{"compound": "La3VO6", "space_group": "Cmc21", "method": "r2SCAN+U", "shear modulus of elasticity [GPa]": 45, "Young's modulus [GPa]": 120}
{"compound": "La2CrGa6", "space_group": "Fm-3m, #225", "method": "DFT (r2SCAN)", "shear modulus of elasticity [GPa]": 42.6, "Young's modulus [GPa]": 106, "Poisson's ratio ν": 0.25, "calculated density [g/cm^3]": 6.67, "hydrostatic bulk modulus [GPa]": 71.1, "universal anisotropic index": 0.69}
{"compound": "Mg4Pt2Au", "space_group": "R-3m", "method": "DFT (r2SCAN)", "shear modulus of elasticity [GPa]": 37.3, "Young's modulus [GPa]": 98.8, "Poisson's ratio ν": 0.32, "calculated density [g/cm^3]": 9.08, "hydrostatic bulk modulus [GPa]": 93.5, "universal anisotropic index": 0.04}
{"compound": "Hg5Se4S", "space_group": "R3m", "method": "r2SCAN+rVV10", "shear modulus of elasticity [GPa]": 12.5, "Young's modulus [GPa]": 34.8, "Poisson's ratio ν": 0.39, "calculated density [g/cm^3]": 7.93, "hydrostatic bulk modulus [GPa]": 54.7, "universal anisotropic index": 1.8}
{"compound": "La3GeSi", "space_group": "Pmmn, #59", "method": "DFT (r2SCAN)", "shear modulus of elasticity [GPa]": 29.7, "Young's modulus [GPa]": 74.2, "Poisson's ratio ν": 0.25, "calculated density [g/cm^3]": 6.03, "hydrostatic bulk modulus [GPa]": 43.3, "universal anisotropic index": 1.7}
{"compound": "Sr2ZnBi5", "space_group": "I4mm, #107", "method": "r2SCAN+rVV10", "shear modulus of elasticity [GPa]": 12.1, "Young's modulus [GPa]": 31.5, "Poisson's ratio ν": 0.30, "calculated density [g/cm^3]": 8.61, "hydrostatic bulk modulus [GPa]": 26.2, "universal anisotropic index": 1.0}
{"compound": "Cu2MnSnSeS3", "space_group": "Cm, #8", "method": "DFT (r2SCAN)", "shear modulus of elasticity [GPa]": 24.6, "Young's modulus [GPa]": 66.0, "Poisson's ratio ν": 0.34, "calculated density [g/cm^3]": 4.68, "hydrostatic bulk modulus [GPa]": 69.2, "universal anisotropic index": 0.96}
{"compound": "CrP3O9", "space_group": "Cc, #9", "method": "r2SCAN+U+rVV10", "shear modulus of elasticity [GPa]": 53, "Young's modulus [GPa]": 128}